First-principles data

Rb2CoSi3O9 in P-1 by r²SCAN+U (remark: the magnetic order is undecided) -> net moment per formula unit 1.00 μB
BaCaPb in Pnma, #62 by HSE06+D3 -> net moment per formula unit 0.00 μB
CaDyScSe4 in P2/m by DFT-r2SCAN (remark: 4f moments left out) -> net moment per formula unit 0.00 μB
Ta2O3Br3 in Pmmm, #47 by DFT-HSE06 -> net moment per formula unit 0.00 μB
Mn2MoN in R3m, #160 by DFT-r2SCAN (remark: another spin order may be lower) -> net moment per formula unit 4.39 μB
MgMnCoPt in P-43m by HSE12 (remark: another spin order may be lower) -> net moment per formula unit 5.40 μB
Tl4BaV2O8 in I41/a, #88 by DFT-r2SCAN -> net moment per formula unit 0.00 μB
plutonium(III) oxysulfide in P-3m1, #164 by DFT-r2SCAN -> net moment per formula unit 0.00 μB
Ca2Mn2Si2C in C2/m, #12 by DFT-r2SCAN -> net moment per formula unit 0.00 μB
zinc-blende copper(I) bromide by DFT-PBE -> net moment per formula unit 0.00 μB
Sc4CoPt2 in R-3m, #166 by DFT-r2SCAN -> net moment per formula unit 0.00 μB
ZnC2O4 in P21/c by DFT-HSE06 -> net moment per formula unit 0.00 μB